LaCu6Ga4 [P-6m2, No. 187] by r²SCAN => G 43.9 GPa, modulus of elasticity in tension 116 GPa, ν 0.32, density 7.91 g/cc, bulk modulus B 110 GPa, universal elastic anisotropy index 0.40
CdHfN2 [P3m1, No. 156] by DFT-LDA => volume per atom 13.1 A^3/atom
YSc2N3 [Immm, No. 71] by r²SCAN => highest phonon frequency ω_max 665 1/cm, highest zone-centre LO frequency 631 1/cm, mean vibrational frequency 341 1/cm, first-moment Debye temperature 655 K, largest frequency gap in the phonon band structure 0 1/cm, zero-point energy correction 63.5 meV per atom
CsZnPO4 [Pnma, No. 62] by r²SCAN => n(O 2p) per atom summed over filled states 5.2, mean energy of the filled oxygen 2p states measured from the valence band edge -2.59 eV
Hf2Ni2GaSb [I-42d, No. 122], conduction-band electrons by r²SCAN with spin–orbit coupling (remark: The undoped crystal's own electrons and holes change the coefficient by 10 μV/K or more up to 10¹⁸ per cm³ at 600 K and up to 10¹⁹ at 900 K, and the second set's often at heavier doping and lower temperature too. Those values hang on the gap, and on giving electrons and holes the same relaxation time. HSE06 gives these bands a gap of 0.50 eV) => thermoelectric power at room temperature and a carrier density of 1e+18 cm⁻³ -534 μV/K, thermoelectric power at room temperature and a carrier density of 1e+19 cm⁻³ -341 μV/K, thermoelectric power at room temperature and a carrier density of 1e+20 cm⁻³ -173 μV/K, thermoelectric power at room temperature and a carrier density of 1e+21 cm⁻³ -47 μV/K
YZrCu2Ga2 [P-6m2, No. 187] by r²SCAN => interband contribution to ε2 at 0.5 eV 84, interband contribution to ε2 at 0.75 eV 35, interband contribution to ε2 at 1 eV 21, interband contribution to ε2 at 1.25 eV 25, interband contribution to ε2 at 1.5 eV 20, interband contribution to ε2 at 2 eV 15
C12H8Cl2N2O2Os [Pc, No. 7] by r²SCAN+rVV10 shifted to the HSE06 gap => E_onset (direct absorption, α = 1/μm) 3.07 eV, theoretical absorption onset relative to the band gap 0.05 eV, E_onset (direct absorption, α = 10/μm) 3.28 eV, direct-transition absorption coefficient α(589 nm) 0.00 per μm, ideal PCE at 0.5 μm absorber thickness (direct transitions only) 2.8 %
Hf2FePtBi2 [I-42d, No. 122] by r²SCAN => principal component of the electric field gradient at the bismuth site -23.8 ×10²¹ V/m², ηQ(Bi) 0.73, Bi quadrupolar coupling magnitude 243 MHz, highest-frequency Bi NQR line 38.7 MHz
PaCu2Sn [P6_3/mmc, No. 194] by r²SCAN => absorption cross section per unit volume of a small sphere in water from 400 to 700 nm 13 μm²/μm³, absorption cross section per unit volume of a small sphere in water from 700 to 1350 nm 4.2 μm²/μm³
Rb3ErTm2Te6 [C2/m, No. 12] by r²SCAN+rVV10 => effective mass of holes in the a direction 0.37 m0, hole mass along the b-axis 0.37 m0, mh* (⊥ ab plane) 2.7 m0
(10-10)-oriented Rb3Er(PO4)2 surface [P-3m1, No. 164], top layer Rb (out of RbPO), then O, PO (out of RbPO) and 2 O by r²SCAN => surface energy γ 0.77 J m⁻²
CaYSn2 [Amm2, No. 38] by GGA-PBEsol => lowest optical-branch frequency at the BZ center (negative for an imaginary mode) 52.57 1/cm, λe-ph 0.443, electron mean free path at room temperature 5.474 nm
Nb15Al3Sn2 [P2/m, No. 10] by r²SCAN => enthalpy of formation -0.20 eV/atom
L10 FeNi, neutral Fe monovacancy, Fe-rich by r²SCAN => formation energy 1.96 eV
(0001)-oriented NaBe4SbO7 surface [P6_3mc, No. 186], top layer Sb, then 4 O, from the bulk band edges by r²SCAN => CBM depth below vacuum 1.61 eV
Ba3Al2As4 [C2/c, No. 15] by r²SCAN+rVV10 => mean energy of the filled arsenic 4p states measured from the valence band edge -1.77 eV
CaPtF5 [C2/c] by r²SCAN => hull distance 106 meV per atom, crystal binding energy relative to isolated atoms 4.30 eV/atom, density 4.92 g/cc, formation energy with SOC -2.578 eV/atom
ordered Mg0.5Hg0.5Se [I-42d, No. 122] by r²SCAN => volume per atom 27.8 A^3/atom
NbCoIrZn [F-43m, No. 216] by r²SCAN => interband contribution to ε2 at 3 eV 32, interband contribution to ε2 at 5 eV 11
Ba2Zn2Ga3 [C2/m, No. 12] by r²SCAN => Fermi-level density of states 0.56 per eV per atom
BiNiNpO6 [P-31c, No. 163] by r²SCAN+U => hull distance 86 meV per atom, density 8.10 g/cc
MgZnHgO3 [P2/m] by r²SCAN+D3(BJ)-ATM (remark: doubtful) => mh* (harmonic average over directions) 1.144 m0
(10-11)-oriented Sc5Ge3 surface [P6_3/mcm, No. 193], top layer half a plane of Sc, then Ge, Sc, ScGe, Sc, Ge, 2 Sc and Ge by r²SCAN => vacuum work function 3.16 eV
ordered In0.75Al0.25N [Pmn2_1, No. 31] by DD-RSH-CAM with spin-orbit coupling => theoretical energy by which the lowest direct gap exceeds the band gap with the DD-RSH-CAM functional 0.00 eV
La4B6O15 [C2/c, No. 15] by r²SCAN => enthalpy of formation -3.18 eV/atom
Sr2Pd6As [C2/m, No. 12] by r²SCAN => L* (CIELAB colour) 75, CIELAB a* (+ red, − green) 3, CIE 1976 b* coordinate 3, chroma (C*ab) 4
MoS2 (0001) (R3m)/InGaP2 (112) (P-4m2) [zincblende (110)] stack by r²SCAN+rVV10 with HSE06 band edges => valence-band offset (MoS2 minus InGaP2) -0.18 eV, conduction-band offset (MoS2 minus InGaP2) -0.55 eV
Ge4Se9 [Pca2_1, No. 29], Sb on the Se site, site 4a at 0.15 0.34 0.48, in the growth that favours it most by r²SCAN+rVV10 with HSE06 band edges => formation energy with the Fermi level at midgap 2.01 eV
Mn7SiO12 [I4_1/acd, No. 142] by r²SCAN+U => electron effective mass 2.30 m0
Ti4AuInN2 [P-6m2] by GGA-PBEsol => enthalpy of formation -1.23 eV/atom
M'-YTaO4 [P2/c], Cl on O's site, site 4g at 0.25 0.08 0.6 by r²SCAN with HSE06 band edges => number of unpaired electrons in the +1 charge state 0.00, number of unpaired electrons in the 0 charge state 1, number of unpaired electrons in the -1 charge state 0.00
In24IrSi23O72 [C2, No. 5] by r²SCAN => density 4.88 g/cc, energy relative to the most stable decomposition products 125 meV per atom, crystal binding energy relative to isolated atoms 5.45 eV/atom